{"formula": "CsRbKIrBr6", "sg": "F-43m", "xc": "PBEsol", "electron effective mass [m_e]": 0.57}
{"formula": "BaAs2O6", "sg": "P-31m", "xc": "r2SCAN", "electron effective mass [m_e]": 0.49}
{"formula": "TeP2O6F2", "sg": "P-3", "xc": "r²SCAN+D3(BJ)", "electron effective mass [m_e]": 1.18}
{"formula": "K3AgAu2As2", "sg": "C2/m", "xc": "LAK", "remark": "doubtful", "electron effective mass [m_e]": 0.39}
{"formula": "C20F14N4", "sg": "P-1", "case": "at 3 gigapascals", "xc": "rVV10", "remark": "doubtful", "electron effective mass [m_e]": 3.26}
{"formula": "HfZr3O8", "sg": "C2/m", "xc": "PBEsol", "remark": "doubtful", "electron effective mass [m_e]": 0.77}
{"formula": "SbGa3Se4Te2", "sg": "Cm", "case": "uniaxial strain ∥ [100]: +0.8%", "xc": "r2SCAN", "remark": "doubtful: the differences between the cells may be largely numerical noise or rounding", "electron effective mass [m_e]": 0.57}
{"formula": "Cd2SnO4", "sg": "Pbam", "xc": "r2SCAN", "electron effective mass [m_e]": 0.19, "lab value": "Cd2SnO4 (phase not stated): electron mass 0.34 m_e (film, 298 K, degenerate n-type, sputtered, method of four coefficients)"}
{"formula": "CaAl2Si6O16·5H2O", "sg": "P21", "xc": "r2SCAN", "electron effective mass [m_e]": 0.52}
{"formula": "Rb2SrSn2S4", "sg": "C2/m", "case": "+2% biaxial strain parallel to (001), zero out-of-plane strain", "xc": "r2SCAN", "electron effective mass [m_e]": 0.44}
{"formula": "Cs2NaGa3F12", "sg": "R-3m", "xc": "r2SCAN", "electron effective mass [m_e]": 0.54}
{"formula": "C9H6FNO3Te", "sg": "P-1", "xc": "HSE12s", "electron effective mass [m_e]": 3.23}
{"formula": "C13H10F3N3O2", "sg": "P-1", "xc": "r²SCAN+rVV10", "electron effective mass [m_e]": 2.10}
{"formula": "Fr2YbBr4", "sg": "I4/mmm", "xc": "r²SCAN+rVV10", "electron effective mass [m_e]": 0.33}
{"formula": "CdPb2SSe2", "sg": "Cmc21", "xc": "PBEsol", "electron effective mass [m_e]": 0.23}
{"formula": "AlSe", "sg": "R-3m", "xc": "r2SCAN", "electron effective mass [m_e]": 0.42}